DFT results

* Cu7Zn3 (C2/m, No. 12): r2SCAN atomic volume 12.0 Å³ per atom
* BaPdIn5 (P4/mmm): r2SCAN atomic volume 26.6 Å³ per atom
* Ti6CoSe2 (P-62m, No. 189): mBEEF atomic volume 15.2 Å³ per atom
* CrNi15Zn4 (P4/mmm, No. 123): r2SCAN atomic volume 11.0 Å³ per atom
* NaLiTiF6 (P312, No. 149): PET-OMat-S (machine-learned potential) atomic volume 12.0 Å³ per atom
* CsSbSeTe (R3m, No. 160): PET-OMAD-S (machine-learned potential) atomic volume 34.9 Å³ per atom
* PbSi4C (Imm2, No. 44), uniaxial [010] strain of -3.6%: r2SCAN atomic volume 18.9 Å³ per atom
* Ga4Si2SeS (I-4, No. 82): PBEsol atomic volume 22.5 Å³ per atom